DFT results

Sr3Ir3Zn intermetallic (space group Cmcm) / r²SCAN / electrons per atom (filled shells, Ir 5d) 8.4 / band centre from the Fermi level (filled shells, Ir 5d) -2.55 eV / electrons per atom (filled shells, Zn 3d) 10 / band centre from the Fermi level (filled shells, Zn 3d) -7.35 eV